Simulation summary

1. Ba2CuSbO6 [I4/mmm]: DFT (r2SCAN) volume 13.6 Å³ per atom
2. cubic La4PtIn [F-43m]: DFT (r2SCAN) states at the Fermi level per eV per atom of its element (La 5d) 0.99, states at the Fermi level per eV per atom of its element (La 4f) 0.11, states at the Fermi level per eV per atom of its element (Pt 5d) 0.14, states at the Fermi level per eV per atom of its element (In 5s) 0.033, states at the Fermi level per eV per atom of its element (In 5p) 0.51